{"compound": "barium calcium gallium oxide BaCaGa4O8", "space_group": "P-31m, #162", "method": "DFT-r2SCAN", "energy above the ground-state hull [meV/atom]": 0.0, "crystal binding energy relative to isolated atoms [eV/atom]": 5.19, "ρ_calc [g/cc]": 5.07}
{"compound": "Th3ScAl8", "space_group": "P6/mmm", "method": "DFT-r2SCAN", "modulus of rigidity [GPa]": 50, "Young's modulus of elasticity [GPa]": 125}
{"compound": "C4H20Cl6Ir2O6", "space_group": "P-1, #2", "system": "-1.5% uniaxial strain along [100]", "method": "rVV10", "remark": "doubtful", "CBM effective mass [mₑ]": 3.42}
{"compound": "CuP2O6", "space_group": "C2/c", "method": "DFT-r2SCAN", "P–O nearest-neighbor distance [Å]": 1.47, "Cu–O nearest-neighbor distance [Å]": 1.92}
{"compound": "LiCuAsP3", "space_group": "P-1, #2", "system": "temperature: 300", "method": "r2SCAN+rVV10", "lattice contribution to the c-axis thermal conductivity at 300 K from Boltzmann transport theory at the r2SCAN level [W/mK]": 6.96}
{"compound": "CaGa2As2(10-14) [R-3m] on top of Te4O9(0001) [R-3]", "method": "r2SCAN+rVV10", "work of separation W_sep [J m-2]": 0.78, "minimum atom–atom distance between film and substrate [Å]": 2.13, "interfacial dipole energy [eV]": -0.94}
{"compound": "C16H11N3", "space_group": "P-1, #2", "system": "at 1 GPa", "method": "HLE16", "remark": "doubtful", "CBM effective mass [mₑ]": 9.28}
{"compound": "silver gold oxide Ag3AuO2", "space_group": "R-3m, #166", "method": "r2SCAN shifted to the HSE06 gap", "theoretical absorption onset relative to the band gap [eV]": 0.04, "direct absorption onset at α = 10 μm⁻¹ [eV]": 3.29, "α at 589 nm (direct transitions only) [per μm]": 1.9, "theoretical maximum power conversion efficiency of a 0.5 μm thick solar cell from direct absorption [%]": 26.2}
{"compound": "yttrium chromium boride YCrB4", "space_group": "Pbam, #55", "method": "DFT-r2SCAN", "intensity reflection coefficient at 450 nm [%]": 47, "intensity reflection coefficient at 550 nm [%]": 48, "intensity reflection coefficient at 633 nm [%]": 49, "intensity reflection coefficient at 650 nm [%]": 49}
{"compound": "rutile TiO2", "space_group": "P42/mnm", "system": "Al on Ti's site", "method": "DFT-HSE06", "remark": "sensitive to the host's soft mode", "M_tot (q = +1) [μ_B]": 2, "M_tot (q = 0) [μ_B]": 1, "M_tot (q = -1) [μ_B]": 0}
{"compound": "LiSr2TaN3F", "space_group": "Pbca, #61", "method": "DFT-r2SCAN", "magnitude of the Ta quadrupole coupling constant [MHz]": 1719, "highest nuclear quadrupole resonance frequency of tantalum [MHz]": 362, "EFG Vzz (F) [×10²¹ V/m²]": -0.62, "(Vxx − Vyy)/Vzz at the F site": 0.52}
{"compound": "Cu2MgSiTe4", "space_group": "I-42m, #121", "system": "Zn incorporated on the Cu sublattice, in the growth that favours it most", "method": "r2SCAN+rVV10 with HSE06 band edges", "remark": "further charges may be stable", "formation energy at the VBM for charge state +1 [eV]": -0.10, "formation energy at the VBM for charge state 0 [eV]": 1.42}
{"compound": "InZr4N2S", "space_group": "P-6m2", "method": "DFT-r2SCAN", "modulus of rigidity [GPa]": 85.7, "Young's modulus of elasticity [GPa]": 217, "Poisson's coefficient ν": 0.27, "ρ_calc [g/cc]": 6.89, "bulk modulus (K) [GPa]": 156, "universal anisotropic index": 0.14}
{"compound": "nickel zinc silicide Ni12ZnSi3", "space_group": "P4/mmm, #123", "method": "DFT-r2SCAN", "partial DOS of Ni 3d states at EF per eV and Ni atom": 0.68, "partial DOS of Zn 3d states at EF per eV and Zn atom": 0.014, "partial DOS of Si 3p states at EF per eV and Si atom": 0.11}
{"compound": "Ga2B3As3Sb2", "space_group": "Imm2", "system": "at 16 GPa", "method": "PET-MAD-S 1.6 (machine-learned potential)", "lowest q = 0 optical phonon frequency ν_opt (minus sign if imaginary) [cm-1]": 40.25}
{"compound": "C8H20Cl4N2Pb", "space_group": "P2_1/c, #14", "method": "r2SCAN+rVV10", "energy above the ground-state hull [meV/atom]": 116, "crystal binding energy relative to isolated atoms [eV/atom]": 3.97, "ρ_calc [g/cc]": 2.17, "formation energy with SOC [eV/atom]": -0.353}
{"compound": "Co2PdSiO4", "space_group": "Fmm2, #42", "system": "-3% biaxial strain in the (001) plane", "method": "DFT-r2SCAN", "largest atomic spin magnetic moment [μ_B]": 2.527, "strain energy Es [meV/atom]": 11.01, "average in-plane stress (tensile positive) [GPa]": -5.028}
{"compound": "Fe6CoGe", "space_group": "R-3m", "method": "DFT-r2SCAN", "intensity reflection coefficient at 450 nm [%]": 48, "intensity reflection coefficient at 550 nm [%]": 56, "intensity reflection coefficient at 633 nm [%]": 56, "intensity reflection coefficient at 650 nm [%]": 57}
{"compound": "C18H20N2NiO4", "space_group": "P-1, #2", "method": "r2SCAN+rVV10", "elastic constant C24 [GPa]": 0.1, "elastic constant C25 [GPa]": -2.4, "elastic constant C26 [GPa]": -0.2, "elastic constant C34 [GPa]": 5.8, "elastic constant C35 [GPa]": 1.8, "elastic constant C36 [GPa]": -0.9}
{"compound": "nickel gallium germanide Ni4GaGe", "space_group": "Pmn2_1, #31", "system": "(120) facet, no spin", "method": "DFT-r2SCAN", "WF [eV]": 4.84}
{"compound": "SnBi2As3", "space_group": "I4/mmm", "method": "r2SCAN+rVV10", "theoretical band gap with SOC [eV]": 0.00}
{"compound": "Ge2Te3", "space_group": "P-31m, #162", "system": "temperature: 300, mass of: Ge, mass: 12.0", "method": "Boltzmann equation in r2SCAN+rVV10, with Ge's mass set to 12", "remark": "without scattering by electrons", "orientation-averaged phonon thermal conductivity at 300 K from the Boltzmann transport equation using r²SCAN and a modified mass for one element [W/mK]": 3.09, "largest eigenvalue of κ_lat (r2SCAN, phonon BTE, T = 300 K, one element's mass altered) [W/mK]": 3.94, "r2SCAN BTE phonon thermal conductivity κph in the direction of poorest heat conduction at 300 K, with one element assigned a different mass [W/mK]": 1.39, "lattice thermal conductivity anisotropy κ_max/κ_min at 300 K with one element's mass changed (BTE, r2SCAN)": 2.84, "direction-averaged κL at 300 K without isotope scattering (r2SCAN phonon BTE, modified atomic mass for one element) [W/mK]": 3.16, "lattice thermal conductivity along the a axis at 300 K from the Boltzmann transport equation in r2SCAN with the atomic mass of one element changed [W/mK]": 3.94}
{"compound": "ZnO", "space_group": "P63mc", "method": "r2SCAN with spin–orbit coupling", "valence-band spin-splitting energy [meV]": 0.00, "conduction-band spin splitting [meV]": 0.00}
{"compound": "BiVSe2", "space_group": "C2", "method": "DFT-r2SCAN", "average Bader volume per Bi atom [Å³]": 33.5, "average Bader volume per V atom [Å³]": 10.4, "average Bader volume per Se atom [Å³]": 27.4}
{"compound": "Hg3STe2", "space_group": "C2", "system": "C2 order with 48% unlike pairs", "method": "PBEsol+D3(BJ)", "remark": "doubtful: it relaxed to a cell whose proportions differ from the given one's by over 8%", "atomic volume [Å3/atom]": 25.6}
{"compound": "C3H12B5NO10", "space_group": "P-1", "method": "r2SCAN+rVV10", "carbon 2p occupation number per atom": 3.0, "mean energy of the filled carbon 2p states measured from the valence band edge [eV]": -2.90, "hydrogen 1s occupation number per atom": 0.6, "mean energy of the filled hydrogen 1s states measured from the valence band edge [eV]": -5.39, "boron 2p occupation number per atom": 1.1, "mean energy of the filled boron 2p states measured from the valence band edge [eV]": -4.55}
{"compound": "strontium calcium magnesium arsenide SrCaMgAs2", "space_group": "Cmc2_1, #36", "method": "r2SCAN+rVV10 and r2SCAN", "αe": 0.965, "stabilisation energy of the electron polaron [meV]": 25, "electron polaron effective mass [mₑ]": 0.42, "Frohlich coupling strength for holes": 1.01, "polaronic binding energy of a hole [meV]": 27, "h⁺ polaron eff. mass [mₑ]": 0.49}
{"compound": "iron phosphide Fe3P", "space_group": "I-4, #82", "method": "DFT-r2SCAN", "Fe–P nearest-neighbor distance [Å]": 2.27}
{"compound": "potassium magnesium rhodium oxide K2MgRh2O6", "space_group": "R-3, #148", "method": "DFT-r2SCAN", "intraband plasma frequency [eV]": 0.45, "root mean square (RMS) electron velocity on the Fermi surface [×10⁵ m/s]": 0.52, "figure of merit ρ0λ [×10⁻¹⁶ Ω m²]": 144, "minimum plasma frequency [eV]": 0.13, "plasma frequency along the direction where it is highest [eV]": 0.55, "resistivity scaling figure of merit ρλ for the best axis [×10⁻¹⁶ Ω m²]": 101}
{"compound": "MnRhPtAl", "space_group": "F-43m", "system": "on the lattice of MnCoPtAl", "method": "MS0", "magnetic moment per atom [μB/atom]": 1.22}
{"compound": "CsLi2(OH)3", "space_group": "P21/m", "system": "electrons", "method": "HSE06 with spin–orbit coupling", "Seebeck coefficient at 300 K and a carrier concentration of 1e+18 cm⁻³ [uV/K]": -405, "Seebeck coefficient at 300 K and a carrier concentration of 1e+19 cm⁻³ [uV/K]": -214, "Seebeck coefficient at 300 K and a carrier concentration of 1e+20 cm⁻³ [uV/K]": -69}
{"compound": "Hf3ZrZn4 intermetallic", "space_group": "P4/mmm, #123", "method": "DFT-r2SCAN", "absorption cross section per particle volume (C_abs/V) for a small sphere immersed in water, 400 to 700 nm [μm²/μm³]": 13, "absorption cross section per particle volume (C_abs/V) for a small sphere immersed in water, 700 to 1350 nm [μm²/μm³]": 4.0}